{"formula": "Al2Ga3Hf3", "sg": "Pmmm", "case": "same cell size and shape as Ti3Ga3Al2", "xc": "r2SCAN+SOC", "mean density of states in a window of roughly ±0.2 eV centred on E_F [states/eV per atom]": 0.379}
{"formula": "Ir4MnNb5", "sg": "P4/mmm", "xc": "DFT-PBEsol", "mean density of states in a window of roughly ±0.2 eV centred on E_F [states/eV per atom]": 0.789}
{"formula": "CMo2Si2Sr", "sg": "P4/mmm", "case": "applied [100]–[001] shear of +3.6%", "xc": "DFT-PBEsol", "mean density of states in a window of roughly ±0.2 eV centred on E_F [states/eV per atom]": 0.474, "total energy per atom referenced to zero strain [meV per atom]": 5.812, "shear stress [GPa]": 3.200}
{"formula": "FePd3B4", "sg": "Pmm2", "xc": "DFT (LDA)", "mean density of states in a window of roughly ±0.2 eV centred on E_F [states/eV per atom]": 0.426, "spin polarization P close to the Fermi level [%]": -9.71, "largest local spin magnetic moment μ_spin [Bohr magnetons]": 0.660}
{"formula": "Ta6WPt", "sg": "I4/mmm", "xc": "DFT (LDA)", "mean density of states in a window of roughly ±0.2 eV centred on E_F [states/eV per atom]": 0.581}
{"formula": "Cu3Ti-type Cu3Sn", "xc": "DFT (r2SCAN)", "mean density of states in a window of roughly ±0.2 eV centred on E_F [states/eV per atom]": 0.256}
{"formula": "F6ScW", "sg": "Fm-3m", "xc": "optB88-vdW", "mean density of states in a window of roughly ±0.2 eV centred on E_F [states/eV per atom]": 1.414, "Voigt–Reuss–Hill shear modulus [GPa]": 28.13, "isotropic Young's modulus in the Voigt–Reuss–Hill (VRH) scheme [GPa]": 77.31, "elastic tensor component C11 [GPa]": 266.8, "elastic tensor component C12 [GPa]": 20.33, "elastic tensor component C44 [GPa]": 3.11}
{"formula": "Si2TiW", "sg": "P4mm", "case": "same cell size and shape as WMoSi2", "xc": "DFT-PBEsol", "mean density of states in a window of roughly ±0.2 eV centred on E_F [states/eV per atom]": 0.491, "mean Fermi velocity ⟨v_F⟩ [10⁵ m/s]": 4.882, "direction-averaged ω_p [eV]": 4.971, "in-plane Drude plasma frequency [eV]": 5.656, "intraband plasma frequency ω_p (E ∥ c) [eV]": 3.187, "⟨ρλ⟩ (orientational average) [10⁻¹⁶ Ω m²]": 10.67}
{"formula": "LaPtAsF", "sg": "P4/nmm", "xc": "DFT (r2SCAN)", "mean density of states in a window of roughly ±0.2 eV centred on E_F [states/eV per atom]": 0.784}
{"formula": "Ir2NpSi2", "sg": "P4/nmm", "case": "uniaxial strain ∥ [001]: +2.25%, transverse dimensions constant", "xc": "MS-PBEl", "remark": "not the ground state", "mean density of states in a window of roughly ±0.2 eV centred on E_F [states/eV per atom]": 0.980, "spin polarization P close to the Fermi level [%]": 50.90, "largest local spin magnetic moment μ_spin [Bohr magnetons]": 3.452, "total energy per atom referenced to zero strain [meV per atom]": 7.642, "uniaxial stress σ (positive in tension) [GPa]": 6.585}
{"formula": "Ti3TaIn2", "sg": "P-3m1", "xc": "HISS", "mean density of states in a window of roughly ±0.2 eV centred on E_F [states/eV per atom]": 0.506}
{"formula": "Au5Ga2Ge2", "sg": "C2/m", "xc": "DFT-PBEsol", "mean density of states in a window of roughly ±0.2 eV centred on E_F [states/eV per atom]": 0.368}
{"formula": "L12 MnNi3", "sg": "Pm-3m", "case": "uniaxial strain ε = +1% along [001]", "lab value": "unstrained MnNi3 (Cu3Au type, ordered, Pm-3m): ordered moment 3.18 μB (for Mn, 298 K, neutron diffraction)", "xc": "DFT (LDA)", "mean density of states in a window of roughly ±0.2 eV centred on E_F [states/eV per atom]": 1.316, "mean Fermi velocity ⟨v_F⟩ [10⁵ m/s]": 2.142, "spin polarization P close to the Fermi level [%]": 16.59, "largest local spin magnetic moment μ_spin [Bohr magnetons]": 3.059}
{"formula": "C2GaSnZr4", "sg": "P-6m2", "xc": "DFT-PBEsol", "mean density of states in a window of roughly ±0.2 eV centred on E_F [states/eV per atom]": 0.296, "Voigt–Reuss–Hill shear modulus [GPa]": 95.21, "isotropic Young's modulus in the Voigt–Reuss–Hill (VRH) scheme [GPa]": 232.8, "elastic tensor component C11 [GPa]": 270.5, "elastic tensor component C12 [GPa]": 76.56, "elastic tensor component C13 [GPa]": 79.81}
{"formula": "zinc-blende TaN", "sg": "F-43m", "xc": "TPSS", "mean density of states in a window of roughly ±0.2 eV centred on E_F [states/eV per atom]": 0.674, "mean Fermi velocity ⟨v_F⟩ [10⁵ m/s]": 3.968, "energy relative to the WC-type phase [meV per atom]": 591.7}
{"formula": "Cu2Sb3", "sg": "R-3c", "case": "(11-20)-oriented surface, 14.0 Å thick layer", "xc": "hybrid DFT (HSE06)", "remark": "doubtful", "mean density of states in a window of roughly ±0.2 eV centred on E_F [states/eV per atom]": 0.292}